triclinic BaCu<sub>4</sub>N<sub>2</sub> (P-1, no. 2) was studied in DFT-r2SCAN, where its volume of the conventional unit cell (Z = 3) equals 315.4 Å³.
Within DFT-HSE06, cubic Sc<sub>2</sub>RuLi (Fm-3m, no. 225) is found to have a unit cell volume (Z = 4) of 276.0 Å³.
Within DFT-r2SCAN, monoclinic La<sub>2</sub>AlGaO<sub>6</sub> (P2<sub>1</sub>/c, no. 14) is found to have a unit cell volume (20 atoms) of 226.9 Å³.
Within DFT (LDA), cubic lithium sulfide is found to have a unit cell volume of 177.3 Å³ and a number of formula units Z of 4.
Within rVV10, tetragonal carbon disulfide (P4<sub>2</sub>/mnm, no. 136) is found to have a volume of the conventional unit cell of 153.0 Å³ and a number of atoms in the cell of 6.
tetragonal Tl<sub>2</sub>LiIrCl<sub>6</sub> (I4/m, no. 87) was studied in DFT-HSE06, where its unit cell volume equals 489.3 Å³ and its number of formula units Z equals 2.
Within DFT-PBEsol, rhombohedral Ti<sub>2</sub>RuAl<sub>2</sub> (R3m, no. 160) is found to have a unit cell volume (hexagonal axes, 15 atoms) of 233.6 Å³.
trigonal Sr<sub>2</sub>Ag<sub>7</sub>Se<sub>6</sub> (P-31m, no. 162) was studied in DFT-r2SCAN, where its volume of the unit cell (15 atoms) equals 357.4 Å³.
trigonal cesium aluminum molybdate (P-3m1, no. 164) was studied in DFT-r2SCAN, where its volume of the unit cell equals 217.6 Å³, its number of formula units Z equals 1 and its volume per atom equals 18.13 Å³.
Within DFT-PBEsol, rock-salt boron nitride is found to have a cell volume V of 42.28 Å³ and a number of atoms in the cell of 8.
Zn2SSe (Cm) was studied in vdW-DF-C09, where its conventional cell volume equals 513.4 Å³ and its number of formula units Z equals 6.
Within r2SCAN-L, zircon-type hafnium silicate is found to have a unit-cell volume (Z = 4) of 257.6 Å³.